First-principles data

## platinum telluride Pt$_2$Te (C2/m), Pd at the Pt position (8-fold site), 1 in 24
r2SCAN results
ΔE$_{sub}$: -0.16 eV

## Ga$_2$Al$_4$N$_5$As (Cm), S at the N position (site 2 of 5), 1 in 10
PBEsol results
ΔE$_{sub}$: 0.98 eV

## ZrMoSe$_3$Te (P3m1), P at the Se position (site 3 of 3), 1 in 12
PET-OMat-S (machine-learned potential) results
remark: doubtful: it includes the strain energy of another functional's geometry
ΔE$_{sub}$: 1.15 eV

## L12 NbRu3 (Pm-3m), Ir substituting for Nb, 1 in 8
OFR2 results
remark: doubtful: it includes the strain energy of another functional's geometry
ΔE$_{sub}$: 0.90 eV

## yttrium indium nitride Y$_3$InN$_2$ (P6$_3$/mmc), Hf at the Y position (6-fold site), 1 in 18
PET-OMat-S (machine-learned potential) results
ΔE$_{sub}$: 0.23 eV

## La-Pd-Pb compound La$_2$Pd$_2$Pb (P4/mbm), Sn at the Pb position, 1 in 6
r²SCAN+SOC results
remark: doubtful: it includes the strain energy of another functional's geometry
ΔE$_{sub}$: -0.20 eV

## Ba2AgIn3Sn4 (C222), Ga substituting for Sn (site 1 of 3), 1 in 12
HSE06 results
ΔE$_{sub}$: -0.25 eV

## calcium copper oxide CaCu$_2$O$_3$ (Pmmn), Ta at the Ca position, 1 in 8
r2SCAN results
ΔE$_{sub}$: -0.73 eV